Calculated properties

compound & space group & theory & remark & net moment [μB/formula unit] \\
\hline
lanthanum bismuth iron oxide (LaBiFe2O6) & P4/mmm & PBE+U & another spin order may be lower & 9.95 \\
ruthenium aluminum silicide (Ru2Al2Si) & I4/mmm & r2SCAN meta-GGA & - & 0.00 \\